Within r2SCAN meta-GGA, Li2SiSeS2 in Cmc21 is found to have an effective electron mass in the c direction of 0.50 m0, an electron m* (∥ a) of 0.73 m0 and a me* along b of 0.95 m0. Na3AgNp2Te6 in C2/m was studied in r2SCAN+rVV10, where its electron m* (∥ a) equals 12 m0 and its me* along b equals 21 m0. Within r2SCAN meta-GGA, Li3PdIn2O6 in C2/m is found to have an electron effective mass along a direction 4° from [100] of 1.6 m0, an electron effective mass in a direction tilted 4 degrees from the perpendicular to the ab plane of 2.5 m0 and a me* along b of 3.1 m0. Ag2SiTe2Se in Cmc21 was studied in r2SCAN+rVV10, where its effective electron mass in the c direction equals 0.090 m0, its electron m* (∥ a) equals 0.21 m0 and its me* along b equals 0.24 m0. Sr2InAlSe5 in Cmc21 was studied in r2SCAN+rVV10, where its electron m* (∥ a) equals 0.20 m0, its me* along b equals 0.42 m0 and its effective electron mass in the c direction equals 0.50 m0. Within r2SCAN meta-GGA, CsNa3U4Mo2O20 in P-1 is found to have an effective electron mass along a direction 7° from [010] of 21 m0. K4CeBi3S8 in R-3m was studied in r2SCAN+rVV10, where its in-plane electron effective mass m*ab equals 0.27 m0 and its effective electron mass in the c direction equals 2.6 m0. Within r2SCAN+rVV10, C20H24Mo2N2O8 in P-1 is found to have an effective electron mass at 14° to the [1−10] direction of 1.3 m0, an effective electron mass at 16° to the [01−1] direction of 9.9 m0 and an effective electron mass at 10° to the [111] direction of 41 m0. NaVSi2O6 in C2/c was studied in r2SCAN+U, where its electron effective mass along a direction 4° from [100] equals 21 m0 and its me* along b equals 28 m0. ScInGeBr6 in P312 was studied in r2SCAN+rVV10, where its in-plane electron effective mass m*ab equals 10 m0 and its effective electron mass in the c direction equals 3.0 m0. RbBS3 in P21/c was studied in r2SCAN meta-GGA, where its electron effective mass in a direction tilted 5 degrees from the c axis equals 1.6 m0, its me* along b equals 3.3 m0 and its effective mass of electrons at an angle of 5° to the normal of the (100) plane equals 4.3 m0. Ag2BiScSe4 in P2/m was studied in r2SCAN meta-GGA, where its electron effective mass in a direction tilted 7 degrees from the c axis equals 0.19 m0, its effective mass of electrons at an angle of 7° to the normal of the (100) plane equals 0.20 m0 and its me* along b equals 0.27 m0.